Calculated properties

compound & space group & system & method & result \\
\hline
AuLa4PTe2 & P2/m, monoclinic & - & r2SCAN+rVV10 & lightness in the CIE L*a*b* color space 55; CIE a* 0.00; CIELAB b* (+ yellow, − blue) -6; metric chroma C*_ab 6 \\
K(H3PO4)(H2PO4) & P21/c & - & HSE06 & calculated bandgap 7.53 eV \\
Sc2PuBr6 (scandium plutonium bromide) & C2/m, monoclinic & - & r2SCAN+rVV10 & energy above hull (E_hull) 20 meV atom⁻¹; cohesive energy 4.11 eV per atom; density ρ 5.35 g/cm³; E_form (SOC) -1.757 eV per atom \\
TiCr3Ni12 intermetallic & P4/mmm, tetragonal & - & r2SCAN & electric field gradient V_zz at Ti -0.10 ×10²¹ V/m²; asymmetry parameter of the electric field gradient at Ti 0.00; magnitude of the Ti quadrupole coupling constant 0.618 MHz; max. NQR freq. (Ti) 0.133 MHz \\
Cu2MnO7Sr2Y & Ima2, orthorhombic & - & r2SCAN+U & electron occupation of the 2p subshell per oxygen atom 5.2; oxygen 2p band centre (filled states only, valence band top at zero) -2.87 eV \\
ScxCr1−xN (x = 0.5) & Fm-3m, cubic & randomly mixed alloy & r2SCAN & average magnitude of the local Cr spin moment (atomic spheres) 2.36 μ_B \\
MnFe3Al2 intermetallic & Cmmm, orthorhombic & - & PBEsol & minority-spin electron-phonon coupling constant λ 0.65; minority-spin transport electron-phonon coupling constant 0.65 \\
LiZrNiIn intermetallic & F-43m, cubic & temperature: 300 & r2SCAN & lattice thermal conductivity along the c axis at 300 K (BTE, r2SCAN) 14.19 W/mK \\
CuMg14CoO16 (copper magnesium cobalt oxide) & Pmmm, orthorhombic & - & r2SCAN+U shifted to the HSE06 gap & direct absorption onset at α = 1 μm⁻¹ 3.05 eV; calculated excess of the optical onset over the energy gap 0.07 eV; direct absorption onset at α = 10 μm⁻¹ 3.05 eV; direct optical absorption coefficient α at λ = 589 nm 0.00 per μm; limiting efficiency of a 0.5-micrometre-thick solar cell based on the direct absorption spectrum 2.3 % \\
YCrS3 (yttrium chromium sulfide) & Pnma, orthorhombic & - & r2SCAN & average spin moment per Cr atom including induced moments 3 μ_B \\
WGe2 & I4/mmm & - & optB88-vdW & mean density of states in a window of roughly ±0.2 eV centred on E_F 0.315 states/eV per atom; mean Fermi velocity ⟨v_F⟩ 4.477 10⁵ m/s \\
pyrite-type O2Sn & Pa-3, cubic & hole transport & HSE06 + spin-orbit coupling & thermopower S with 1e+18 carriers/cm³ at 600 K 860 μV K⁻¹; thermopower S with 1e+19 carriers/cm³ at 600 K 661 μV K⁻¹; thermopower S with 1e+20 carriers/cm³ at 600 K 463 μV K⁻¹; thermopower S with 1e+21 carriers/cm³ at 600 K 264 μV K⁻¹ \\